Computed values

Compound	Space group	Functional	Remark	Lattice thermal conductivity along the a axis at 300 K from the Boltzmann transport equation with r2SCAN+U [W m⁻¹ K⁻¹]	r2SCAN+U phonon thermal conductivity in the b direction at 300 K from the Boltzmann transport equation [W m⁻¹ K⁻¹]	c-axis lattice thermal conductivity at 300 K from the Boltzmann transport equation with r2SCAN+U [W m⁻¹ K⁻¹]	Largest eigenvalue of κ_lat (r2SCAN+U, phonon BTE, T = 300 K) [W m⁻¹ K⁻¹]	κ_l,avg (300 K, isotopically pure, BTE, r²SCAN+U) [W m⁻¹ K⁻¹]
orthorhombic Ca3Mn2O7	Cmc2_1	r²SCAN+U	without scattering by spins	4.24	4.85	5.04	5.04	4.72